r2SCAN meta-GGA predicts that Sc₂Ni₂Cu (Immm) has a volume of the conventional unit cell of 152.2 Å³, a number of formula units Z of 2 and a volume per atom of 15.22 Å³.
DFT (PBEsol) predicts that CaZn (R-3m) has a unit cell volume (hexagonal axes, Z = 6) of 333.9 Å³ and a volume per atom of 27.83 Å³.
DFT (PBEsol) predicts that VCr2C2H (P-3m1) has a unit-cell volume of 47.16 Å³, a number of atoms in the cell of 6 and a volume per atom of 7.860 Å³.
PET-OMat-S (machine-learned potential) predicts that D88 Ti₅Si₃ has a cell volume of 247.7 Å³ and a number of atoms in the cell of 16.
r²SCAN+U+rVV10 predicts that RbAg2MnBr6 (P1) has a conventional cell volume of 297.1 Å³ and a number of atoms in the cell of 10.
r2SCAN meta-GGA predicts that Mg₂Zn₃Se₃Te₂ (R3m) has a volume of the conventional unit cell (hexagonal axes, 30 atoms) of 799.5 Å³.
r2SCAN meta-GGA gives GdZn3 (Pnma) a cell volume V (16 atoms) of 293.3 Å³.
r2SCAN meta-GGA predicts that Pb₂MgWO₆ (R3) has a unit cell volume (hexagonal axes) of 383.7 Å³ and a number of formula units Z of 3.
DFT (PBEsol) gives Ni₂P (I4/mcm) a volume of the unit cell of 135.3 Å³ and a number of atoms in the cell of 12.
r²SCAN+rVV10 gives KAlSe2 (I-42d) a unit-cell volume of 447.0 Å³, a number of formula units Z of 4 and a volume per atom of 27.94 Å³.
r2SCAN meta-GGA gives Ra₃Cm₂MoO₉ (P-3m1) a unit cell volume (15 atoms) of 252.0 Å³.
r2SCAN meta-GGA gives K3CuF5 (C2/c) a cell volume V (Z = 4) of 582.8 Å³ and a volume per atom of 16.19 Å³.
DFT (PBEsol) gives Mg2LaInSi (I4mm) a volume of the unit cell (Z = 2) of 233.5 Å³.
PET-OMat-S (machine-learned potential) gives NiCu (Cmmm) a unit-cell volume of 44.99 Å³, a number of formula units Z of 2 and a volume per atom of 11.25 Å³.
r2SCAN meta-GGA predicts that Pd4AuSn (C2/m) has a cell volume (12 atoms) of 193.0 Å³.
r2SCAN meta-GGA predicts that Rh₂Te (Fm-3m) has a volume of the unit cell of 217.0 Å³, a number of atoms in the cell of 12 and a volume per atom of 18.08 Å³.